Ca2AgZnF8 [P-1, triclinic] by r2SCAN → Curie Weiss temperature 4.0 K
CuMn5Cl12 [C2/m, monoclinic] by r2SCAN+U+rVV10 → Curie Weiss temperature -7.2 K
CsEu(BH4)3 [P21212] by r2SCAN+U → Curie Weiss temperature -0.39 K
LaCrWO6 [P-31c, trigonal] by r2SCAN+U → Curie Weiss temperature 16 K